Co2AgAl2 [Cm]
functional: PBEsol+DMFT
electronic specific-heat coefficient γ: 21.400 mJ/(mol K²)

orthorhombic ZrGe (zirconium monogermanide) [Pnma]
functional: r²SCAN
CV at 50 K: 10.8 J/(mol K)
CV at 100 K: 29.8 J/(mol K)
CV at 200 K: 43.2 J/(mol K)
CV at 298 K: 46.8 J/(mol K)
CV at 600 K: 49.0 J/(mol K)
CV at 1000 K: 49.6 J/(mol K)

Y4ZnGa3 [Imm2]
functional: r²SCAN
E_hull: 14 meV per atom
cohesion energy: 3.97 eV/atom
electronic density of states at the Fermi level N(EF): 0.58 per eV per atom
band-structure Sommerfeld coefficient γ_band: 10.88 mJ/(mol K²)
mass per unit volume: 5.49 g/cm³

rhombohedral LiLa2FeO6 [R-3]
functional: harmonic phonons (r2SCAN, with PBEsol+U's Born charges)
upper edge divided by lower edge of the lowest-frequency gap in the r2SCAN phonon spectrum (set to 1 without a gap): 1.07
r2SCAN ZPE: 62.6 meV per atom
r2SCAN phonon entropy Sph(298 K): 207 J/(mol K)
constant-volume heat capacity at 298 K (r2SCAN, harmonic approximation): 195 J/(mol K)

rhombohedral CaZrBi2 [R-3m]
functional: r2SCAN+rVV10
E_hull: 0.0 meV per atom
cohesion energy: 4.06 eV/atom
electronic density of states at the Fermi level N(EF): 0.21 per eV per atom
band-structure Sommerfeld coefficient γ_band: 2.04 mJ/(mol K²)
mass per unit volume: 7.71 g/cm³
formation energy with SOC: -0.725 eV/atom

cubic Ni2Zn3Si [Fd-3m]
functional: r²SCAN
isobaric heat capacity at 300 K: 143.4 J/(mol K)
specific heat (300 K): 0.419 J/(g K)
electronic heat capacity: 1.2 J/(mol K)

Sc2TiN3 [P-3m1]
functional: PBEsol+DMFT
electronic specific-heat coefficient γ: 3.336 mJ/(mol K²)

zinc-blende BeS [F-43m]
functional: r²SCAN
S_vib(50 K): 0.6 J/(mol K)
S_vib(100 K): 4.6 J/(mol K)
S_vib(200 K): 17.0 J/(mol K)
S_vib(298 K): 29.6 J/(mol K)
S_vib(600 K): 58.6 J/(mol K)
S_vib(1000 K): 82.8 J/(mol K)
lab value: standard entropy = 34 J/(mol K) (cubic)

rhombohedral Ti2V4CoGa3 [R-3m], double counting: fixed, bands: pbesol, kelvin: 600
functional: PBEsol+DMFT at 600 K with a fixed double counting
minimum of the magnetic-ion character at the VBM and at the CBM (DMFT, 0 if gapless or if the gap is set by a wide band): 0.00 %
electronic heat capacity coefficient by DMFT: 44 mJ/(mol K²)

orthorhombic Zr2Ag4Zn3 [Fmmm]
functional: r²SCAN
E_hull: 3 meV per atom
cohesion energy: 3.23 eV/atom
electronic density of states at the Fermi level N(EF): 0.43 per eV per atom
band-structure Sommerfeld coefficient γ_band: 9.18 mJ/(mol K²)
mass per unit volume: 8.85 g/cm³

Laves phase CsBi2 [Fd-3m]
functional: r2SCAN+rVV10
E_hull: 0.0 meV per atom
cohesion energy: 2.36 eV/atom
electronic density of states at the Fermi level N(EF): 0.43 per eV per atom
band-structure Sommerfeld coefficient γ_band: 3.03 mJ/(mol K²)
mass per unit volume: 8.05 g/cm³

tetragonal Sc4Mg3Ru [P4/mmm]
functional: r²SCAN
E_hull: 8 meV per atom
cohesion energy: 3.67 eV/atom
electronic density of states at the Fermi level N(EF): 0.54 per eV per atom
band-structure Sommerfeld coefficient γ_band: 10.24 mJ/(mol K²)
mass per unit volume: 3.37 g/cm³

YTi2Co9 [R-3m]
functional: r²SCAN
E_hull: 49 meV per atom
cohesion energy: 4.81 eV/atom
electronic density of states at the Fermi level N(EF): 1.05 per eV per atom
band-structure Sommerfeld coefficient γ_band: 29.6 mJ/(mol K²)
mass per unit volume: 7.62 g/cm³

tetragonal Nb2Pt [I4/mcm], at 12 GPa
functional: PBEsol+DMFT
electronic specific-heat coefficient γ: 7.752 mJ/(mol K²)

(10-10) trigonal TiPd7Cu4 surface [P-3m1], 3.7 Å film
functional: PBEsol+DMFT
electronic specific-heat coefficient γ: 32.96 mJ/(mol K²)

tetragonal Y3S4 [I4/mmm]
functional: r²SCAN
E_hull: 37 meV per atom
cohesion energy: 5.80 eV/atom
electronic density of states at the Fermi level N(EF): 0.23 per eV per atom
band-structure Sommerfeld coefficient γ_band: 3.85 mJ/(mol K²)
mass per unit volume: 3.95 g/cm³

stannite Cu2CdSiTe4 [I-42m]
functional: r2SCAN+rVV10, harmonic
upper edge divided by lower edge of the lowest-frequency gap in the r2SCAN phonon spectrum (set to 1 without a gap): 1.8
r2SCAN ZPE: 26.2 meV per atom
r2SCAN phonon entropy Sph(298 K): 322.4 J/(mol K)

tetragonal CaYAu5Ga2 [P4/mmm]
functional: r²SCAN
E_hull: 94 meV per atom
cohesion energy: 3.81 eV/atom
electronic density of states at the Fermi level N(EF): 0.39 per eV per atom
band-structure Sommerfeld coefficient γ_band: 8.37 mJ/(mol K²)
mass per unit volume: 11.72 g/cm³
formation energy with SOC: -0.594 eV/atom

orthorhombic Cs2LiLa(BO3)2 [Pbcm]
functional: r²SCAN
S_vib(50 K): 42 J/(mol K)
S_vib(100 K): 107 J/(mol K)
S_vib(200 K): 211 J/(mol K)
S_vib(298 K): 289 J/(mol K)
S_vib(600 K): 457 J/(mol K)
S_vib(1000 K): 598 J/(mol K)

cubic SrLa2Se4 [Fd-3m]
functional: r2SCAN+rVV10
CV at 50 K: 80.5 J/(mol K)
CV at 100 K: 136.5 J/(mol K)
CV at 200 K: 163.8 J/(mol K)
CV at 298 K: 169.4 J/(mol K)
CV at 600 K: 173.6 J/(mol K)
CV at 1000 K: 174.3 J/(mol K)

VPt7 [Fm-3m], at 8 GPa
functional: PBEsol+DMFT
electronic specific-heat coefficient γ: 44.688 mJ/(mol K²)

tetragonal Au2NiGa [P4/mmm]
functional: PBEsol+DMFT
electronic specific-heat coefficient γ: 7.084 mJ/(mol K²)

PbBiO(PO4) [P-1]
functional: r²SCAN
CV at 50 K: 47.2 J/(mol K)
CV at 100 K: 83.2 J/(mol K)
CV at 200 K: 124.0 J/(mol K)
CV at 298 K: 148.0 J/(mol K)
CV at 600 K: 180.0 J/(mol K)
CV at 1000 K: 192.0 J/(mol K)

monoclinic Li2CrO3 [C2/m]
functional: harmonic phonons (r2SCAN+U, with PBEsol+U's Born charges)
ω_upper/ω_lower of the lowest-lying phonon gap (r2SCAN+U, 1 if none): 1
phonon zero-point energy EZP from r2SCAN with a Hubbard U correction: 75.6 meV per atom
vibrational entropy at 298 K (r2SCAN+U): 85.2 J/(mol K)
vibrational heat capacity Cv at 298 K from r2SCAN+U harmonic phonons: 108.6 J/(mol K)